Computed values

The (10-10) surface of Ca2PdAuAs2 (P-6m2) (ending in PdAs over AuAs and, on the other side, ending in 2 Ca over AuAs) was studied in DFT (r2SCAN), where its averaged surface energy E$_{surf}$ equals 1.08 J/m² and its mean tensile surface stress τ (in-plane average) equals 1.3 N/m.
Within r2SCAN+U, CuMn$_3$Cr$_2$P$_6$O$_{24}$ (P1, no. 1) is found to have a d$_{NN}$(P–O) of 1.49 Å, a d$_{NN}$(Mn–O) of 1.85 Å, a d$_{NN}$(Cu–O) of 1.89 Å and a d$_{NN}$(Cr–O) of 2.00 Å.